DFT results

We ran r2SCAN on AlB2-type ZrB2(0001) surface (top layer Zr, then 2 B and, on the other side, top layer 2 B, then Zr) and found that its averaged surface energy E_surf is 4.10 J/m^2 and its average of the principal surface stresses (mean of both faces, tension positive) is 0.9 N/m. When Pd8AuZn2 [C2/m] is calculated with r2SCAN, the unscreened Drude plasma energy is 4.18 eV, the smallest eigenvalue of the unscreened plasma frequency tensor is 3.91 eV, the Q_LSP (−ε′/ε″) at 633 nm is 0.54, the fraction of incident sunlight absorbed by an opaque specimen is 32 %, the VLT (10 nm film) is 26 % and the width of the energy range where the principal components of Re ε differ in sign is 0.00 eV. When AuPrGe [P63mc] is calculated with r2SCAN, the average volume per atom is 23.2 Å³ per atom. When Ca2NaCl5 [Cmcm] is calculated with HSE06, the computed E_g is 6.63 eV. We ran r²SCAN+rVV10 on AlGaIn2S4 [I-4] and found that its electron band mass is 0.40 mₑ. When InAu6Sc [C2/m] is calculated with r2SCAN, the width of the energy range where the principal components of Re ε differ in sign is 0.00 eV and the mean imaginary part of the interband dielectric function from 800 to 2500 nm is 45. When NiCo [Cm] is calculated with r2SCAN, the net spin moment is 1.29 μ_B/atom. When Co0.5Ni0.5 (alloy, fcc, Fm-3m) is measured, the saturation moment per atom is 1.173 μB (298 K). When In2LaCsCl6 [R3] is calculated with r²SCAN+rVV10, the average Cs Bader charge is 0.87 e, the average La Bader charge is 2.11 e, the average In Bader charge is 0.79 e and the average Cl Bader charge is -0.76 e.